Computed values

- lanthanum indium telluride (La4InTe3) (space group I4/mmm): r2SCAN+rVV10 unit cell volume (16 atoms) 546.9 Å³
- AgCuCdSnS4 (space group I-4): r2SCAN meta-GGA cell volume V (16 atoms) 364.6 Å³, volume per atom 22.79 Å³
- CrTa2O5N (space group Pmn21): r2SCAN+U conventional cell volume 202.0 Å³, number of atoms in the cell 18, volume per atom 11.22 Å³
- InAl3As2Sb2 (space group Cm): PET-OMat-S (machine-learned potential) cell volume 451.0 Å³, number of atoms in the cell 16
- Sc-Ni compound ScNi (space group Pm-3m): DFT (PBEsol) unit-cell volume (Z = 1) 30.45 Å³
- antiperovskite Co3SnC (space group Pm-3m): SevenNet-l3i5 (machine-learned potential) cell volume V 56.74 Å³, number of atoms in the cell 5
- rutile zinc(II) fluoride: PET-OMAD-S (machine-learned potential) unit cell volume 69.75 Å³, number of atoms in the cell 6
- holmium orthocobaltite (HoCoO3) (space group Pnma): revPBE conventional cell volume (Z = 4) 211.8 Å³
- rubidium indium bromide (RbInBr4) (space group P21/c): PET-OMat-S (machine-learned potential) unit-cell volume (12 atoms) 445.6 Å³, volume per atom 37.13 Å³
- hexagonal magnesium diboride: PET-OMAD-S (machine-learned potential) unit cell volume (3 atoms) 28.44 Å³
- LaMn2SiN (space group Cmcm): DFT (PBEsol) (remark: not the ground state) unit cell volume 280.9 Å³, number of formula units Z 4
- W2IrNi (space group Pmmm): DFT (PBE) cell volume V (Z = 1) 57.55 Å³, volume per atom 14.39 Å³
- SnGe4Pb (space group P3m1): DFT (PBEsol) unit-cell volume (Z = 1) 165.5 Å³, volume per atom 27.59 Å³
- Zr-Au compound ZrAu2 (space group I4/mmm): BEEF-vdW volume of the unit cell (6 atoms) 116.9 Å³
- W3Ge5As (space group C2): HISS conventional cell volume 268.2 Å³, number of formula units Z 2, volume per atom 14.90 Å³
- Sc6BiSb3Te2 (space group C2): MACE-MPA-0 (machine-learned potential) volume of the unit cell 622.5 Å³, number of formula units Z 2, volume per atom 25.94 Å³
- Sc-La-Zn-In compound ScLaZnIn (space group F-43m): DFT (PBEsol) volume of the conventional unit cell (16 atoms) 384.7 Å³
- Ca3PClBr2 (space group P4/mmm): DFT (PBEsol) cell volume 189.9 Å³, number of atoms in the cell 7, volume per atom 27.13 Å³
- Ca-Mg-Ag compound CaMgAg (space group Pnma): r2SCAN meta-GGA volume of the conventional unit cell 297.7 Å³, number of atoms in the cell 12, volume per atom 24.81 Å³
- K4MnPd3F12 (space group P-1): HSE06 hybrid DFT unit cell volume 308.4 Å³, number of formula units Z 1
- calcium ferrate(IV) (CaFeO3) (space group P21/m): r2SCAN+U unit cell volume 107.3 Å³, number of formula units Z 2, volume per atom 10.73 Å³
- Cd4ZnSeS4 (space group Cm): DFT (PBEsol) volume of the conventional unit cell (20 atoms) 480.5 Å³
- Cd4S3Te (space group Pmm2): DFT-LDA unit cell volume 205.8 Å³, number of formula units Z 1
- SrLa2Se2S2 (space group Fdd2): HSE06 hybrid DFT unit cell volume (56 atoms) 1441 Å³
- cobalt platinum silicide (CoPtSi2) (space group Pmc21): DFT (PBEsol) cell volume 104.5 Å³, number of formula units Z 2
- Tl2HgTcCl8 (space group P-1): r2SCAN+rVV10 unit cell volume (12 atoms) 339.7 Å³, volume per atom 28.31 Å³
- titanium tin oxide (TiSnO4) (space group P21212): HSE06 hybrid DFT unit cell volume (12 atoms) 131.4 Å³
- strontium zinc molybdenum fluoride (SrZnMoF7) (space group P21/c): r2SCAN meta-GGA unit-cell volume 525.2 Å³, number of atoms in the cell 40
- gallium aluminum phosphide (GaAl2P3) (space group P3m1): DFT (PBE) conventional cell volume 125.6 Å³, number of formula units Z 1
- rubidium manganese telluride (Rb2MnTe2) (space group Ibam): MACE-MPA-0 (machine-learned potential) volume of the unit cell 820.7 Å³, number of atoms in the cell 20
- Ca16NiSi7O32 (space group Cm): r2SCAN meta-GGA cell volume V 1544 Å³, number of atoms in the cell 112
- indium gallium magnesium oxide (InGaMgO4) (space group R3m): PET-OMat-S (machine-learned potential) volume of the unit cell (hexagonal axes) 254.0 Å³, number of formula units Z 3, volume per atom 12.10 Å³